First-principles data

ZrNiSi<sub>2</sub> in P4/mmm by PBE -> unit cell volume 58.46 Å³, number of formula units Z 1, volume per atom 14.61 Å³
Ta<sub>2</sub>CoCuAl<sub>4</sub> in R-3m by SevenNet-0 (machine-learned potential) -> cell volume V (hexagonal axes) 356.5 Å³, number of atoms in the cell 24
RuPd<sub>2</sub>Bi<sub>3</sub> in R-3c by AM05 -> unit cell volume (hexagonal axes, Z = 6) 784.5 Å³
MgBeSi<sub>2</sub>As<sub>4</sub> in I-4 by LDA -> unit cell volume 330.5 Å³, number of atoms in the cell 16
MgO<sub>10</sub> in P4/mmm by rev-vdW-DF2 -> cell volume V (11 atoms) 117.7 Å³
Ba<sub>3</sub>FeS<sub>5</sub> in I4/mcm by r2SCAN+rVV10 -> unit-cell volume 951.1 Å³, number of atoms in the cell 36
Co<sub>2</sub>NiSi<sub>6</sub> in I4/mmm by PBEsol -> conventional cell volume (Z = 2) 226.6 Å³
ScBiO<sub>3</sub> in C2/m by LDA -> unit cell volume 275.1 Å³, number of atoms in the cell 20, volume per atom 13.76 Å³
TaNb<sub>5</sub>C<sub>6</sub> in P-62m by PBEsol -> unit cell volume 131.7 Å³, number of formula units Z 1, volume per atom 10.97 Å³
LaPdIn in P-62m by r2SCAN -> volume of the unit cell (Z = 3) 217.9 Å³, volume per atom 24.21 Å³
Ca2Pd6Sb in R-3m by r2SCAN -> unit cell volume (hexagonal axes, 54 atoms) 1032 Å³, volume per atom 19.11 Å³
indium arsenide in P4/nmm by r2SCAN+rVV10 -> cell volume (Z = 2) 96.96 Å³, volume per atom 24.24 Å³